DFT results

compound	space group	method	remark	result
InZn₂Au	Pmmn	r²SCAN+rVV10	-	magnetic moment 0.00 μB/formula unit
LaPd2	P4/nmm	DFT (r2SCAN)	-	net moment per formula unit 0.00 μB
BiGd₄SbN₄	P4/mmm	BEEF-vdW	another spin order may be lower	net magnetic moment per f.u. 24.66 Bohr magnetons
FeMn₃Ge₂F₁₂	C2	PBE0	another spin order may be lower	magnetic moment 19.00 μB per formula unit